KNbO2 in P6_3/mmc, No. 194 | DFT-PBEsol | cell volume (Z = 2): 99.45 Å³